Task: estimate the DFT (r2SCAN) result for Y₅CSe₄ (No. 87).
Answer: bulk modulus B 82 GPa

Task: estimate the r2SCAN+rVV10 result for the Co₂FeAl(110)/GaAs(110) interface.
Answer: shortest nearest-neighbour distance across the interface 2.29 angstrom and interfacial dipole 0.620 eV

Task: estimate the DFT-PBEsol result for Co₂₁Si₂C₆ (No. 225).
Answer: E_f -0.09 eV/atom

In the lab, Ca2SnO4 (Pbam) shows a band gap of 5.05 eV.
Q: What does hybrid DFT (HSE06) give for Ca₂SnO₄ (No. 139)?
A: The calculated smallest direct gap is 4.987 eV.

Task: estimate the DFT (r2SCAN) result for Ni₃In₂Se₂ shandite (-2.25% (112̄0) biaxial strain).
Answer: lowest Γ-point phonon frequency excluding acoustic modes (imaginary reported as negative) 82.46 1/cm

Task: estimate the DFT (r2SCAN) result for ThNiSnH₂ (No. 194).
Answer: atomic volume 14.0 Å³ per atom

Q: What does r2SCAN+U give for Ca₈Zn₃CoSi₈O₂₈ (No. 81)?
A: The rate of change of the band gap with pressure is 4.0 meV/GPa, the calculated band gap volume deformation potential is -0.40 eV, the logarithmic derivative of the magnetic moment with respect to volume is 0.00 and the hydrostatic bulk modulus is 99.0 GPa.

Q: What does r2SCAN+rVV10 give for Fm-3m K2SiF6(110) on F-43m GaAs(110)?
A: The work per unit area to separate the interface into two free surfaces is 0.260 J/m^2, the shortest nearest-neighbour distance across the interface is 2.26 angstrom and the interfacial dipole is -0.909 eV.